Simulation summary

Cs₂TeF₆ in P6₃mc; DFT (r2SCAN); electron effective mass for density of states calculations 1.4 m₀; N_c at room temperature 4.3e+19 cm^-3; energy separation between the two lowest conduction bands 0.57 eV; m_h* 12 m₀; density of states effective mass of holes 22 m₀; effective density of states for holes at room temperature 2.7e+21 cm^-3
silver neptunium chloride Ag₅NpCl₁₂ in P1̄; r²SCAN+rVV10; μ_Np 2.87 μ_B